Calculations on an Ir<sub>3</sub>Nb electrode on ZrO<sub>2</sub> with r2SCAN with HSE06 band edges (remark: a learned potential made the glass; doubtful) yield a hole barrier of 3.401 eV. With r²SCAN, we obtain for Ta<sub>3</sub>Ti (space group R3m) a phonon-limited resistivity at 300 K along the best direction in r2SCAN of 51.18 μΩ cm, a ratio of the highest to the lowest resistivity by direction in r2SCAN of 1.65, a phonon-limited resistivity at 77 K by Ziman's formula in r2SCAN of 12.72 μΩ cm, a rise of the phonon-limited resistivity with temperature at 300 K in r2SCAN of 0.352 % per K, a Drude lifetime of the electrons at 300 K in r2SCAN of 3.9 fs and a plasma energy in r2SCAN of 4.23 eV. Calculations on chlorine substituting for oxygen (Cl<sub>O</sub>) in high-temperature WLa<sub>2</sub>O<sub>6</sub> (on the 2a site, fractional coordinates 0, 0.45, 0.54) with HSE06 (remark: further charges may be stable) yield a transition level above valence band (+1/0) of 3.48 eV and a transition level below conduction band (+1/0) of 0.86 eV. Calculations on La<sub>6</sub>AsTe<sub>5</sub> (space group C2/m) with r2SCAN+rVV10 yield an elastic constant (C46) of 25.0 GPa. With r2SCAN+rVV10, we obtain for a Ti<sub>2</sub>AlN (0001)/La<sub>2</sub>SiO<sub>5</sub> (010) junction a shortest distance across of 2.03 Å and an interface dipole of 2.58 eV. With r2SCAN+U+rVV10, we obtain for Sr3Co2O5Br2 (space group Ccce) a density of 5.22 g/cm³ and an energy above competing phases of 7 meV/atom. With r²SCAN, we obtain for LiP (space group P2<sub>1</sub>/c) an electron density of states mass of 0.61 m_e, an effective density of conduction states at 300 K of 1.2e+19 per cm³, a distance to the next conduction band of 0.18 eV, a hole mass of 0.59 m_e, a hole density of states mass of 1.7 m_e and an effective density of valence states at 300 K of 5.4e+19 per cm³. Calculations on C18H12N6NiS4 (space group P-1) with r2SCAN+rVV10 yield a mean Bader basin volume (Ni) of 14.1 Å³, a mean Bader basin volume (C) of 10.5 Å³, a mean Bader basin volume (N) of 19.2 Å³, a mean Bader basin volume (H) of 5.2 Å³ and a mean Bader basin volume (S) of 26.7 Å³. Calculations on K3Ag(ClO4)4 (space group Pm) (no spin) with HSE06 yield a volume of 15.4 Å³/atom. With HSE06 + spin-orbit coupling, we obtain for As<sub>2</sub>Te<sub>2</sub>S (space group R-3m) a undoped conductivity over relaxation time (600 K) of 0.0031 ×10¹⁸ per Ω m s and a undoped conductivity over relaxation time (900 K) of 0.082 ×10¹⁸ per Ω m s. Calculations on a (110)-oriented surface of Ni<sub>8</sub>Hf<sub>3</sub>Sc<sub>5</sub> (space group Pm-3m) (nonmagnetic calculation) with PBEsol yield a surface energy of 1.57 J/m2. With r2SCAN+rVV10, we obtain for an Ag (100)/FeSi (100) junction (remark: this method failed a lab check: work of separation) a work of separation of 2.25 J/m². Calculations on Ag4Au4Bi (space group I4/mmm) with r²SCAN yield a permittivity at 633 nm (ε1) of -18 and a permittivity at 633 nm (ε2) of 19. Calculations on RbIO<sub>3</sub> (space group R3m) with r²SCAN (remark: signs depend on the cell's orientation) yield an ions' part of the Pockels coefficient (r33) of -3.13 pm/V, an ions' part of the Pockels coefficient (r51) of -2.26 pm/V, an ions' part of the Pockels coefficient (r13) of -1.76 pm/V and an ions' part of the Pockels coefficient (r22) of 1.61 pm/V. With r²SCAN, we obtain for Al<sub>2</sub>Au<sub>2</sub>Ca (space group P4/nmm) a calculated band gap with spin-orbit coupling of 0.00 eV. Calculations on electrons in Rb3PdH5 (space group P4/mbm) with r2SCAN + spin-orbit coupling yield a Seebeck coefficient at 300 K (doping 1e+18 per cm³) of -591 μV/K, a Seebeck coefficient at 300 K (doping 1e+19 per cm³) of -397 μV/K, a Seebeck coefficient at 300 K (doping 1e+20 per cm³) of -229 μV/K and a Seebeck coefficient at 300 K (doping 1e+21 per cm³) of -103 μV/K.